DFT results

- Ti2MnPtSb2 in R3m: r2SCAN resistivity times mean free path along worst axis 59.4 ×10⁻¹⁶ Ω m², spin polarisation of current -100 %
- Sc5Rh in C2/m: r2SCAN resistivity times mean free path along worst axis 57.8 ×10⁻¹⁶ Ω m²
- MgIn3Sn in P21/c: r2SCAN resistivity times mean free path along worst axis 19.8 ×10⁻¹⁶ Ω m²
- La2ScP3 in P-3m1: r2SCAN resistivity times mean free path along worst axis 202 ×10⁻¹⁶ Ω m²
- ScRuP in P-62m: r2SCAN resistivity times mean free path along worst axis 95.1 ×10⁻¹⁶ Ω m²
- BaMgZn2In2 in P-3m1: r2SCAN resistivity times mean free path along worst axis 21.5 ×10⁻¹⁶ Ω m²
- Sc3VFe8 in R3m: r2SCAN resistivity times mean free path along worst axis 19.4 ×10⁻¹⁶ Ω m², spin polarisation of current 45 %
- Ta2InB in P63/mmc: r2SCAN resistivity times mean free path along worst axis 24.8 ×10⁻¹⁶ Ω m²
- TiV5Mo6 in Immm: r2SCAN resistivity times mean free path along worst axis 7.75 ×10⁻¹⁶ Ω m²
- HgZnF6 in P-1: r2SCAN resistivity times mean free path along worst axis 169 ×10⁻¹⁶ Ω m²
- HoCu2Ge2 in I4/mmm: r2SCAN resistivity times mean free path along worst axis 19.0 ×10⁻¹⁶ Ω m²
- CaRh4As2 in P42/mnm: r2SCAN resistivity times mean free path along worst axis 25.7 ×10⁻¹⁶ Ω m²